Simulation summary

| formula | space group | system | method | remark | mean B–N bond distance in the given structure [angstrom] | mean Sb–N bond distance in the given structure [angstrom] |
|---|---|---|---|---|---|---|
| Sb0.071B0.929N | No. 11 | random substitutional alloy | r2SCAN+rVV10 | The cell didn't keep the structure that is given, since its atoms moved up to 1.6 Å from their sites, the atoms of one kind of site moved 0.34 Å together and it was strained by 21%, so its values are those of a distorted form | 1.45 | 2.01 |